BaIr2P2 (I4/mmm); r²SCAN; enthalpy of formation -0.98 eV/atom
CuIn3P2Te2 (P-4m2); r²SCAN; enthalpy of formation -0.36 eV/atom
δ-Ti3Hg; r²SCAN+rVV10; enthalpy of formation -0.12 eV/atom
CdI2 (R-3m); r²SCAN+rVV10; enthalpy of formation -0.71 eV/atom; vs measured: CdI2 (phase not stated): formation enthalpy -48.6 kcal/mol (298 K)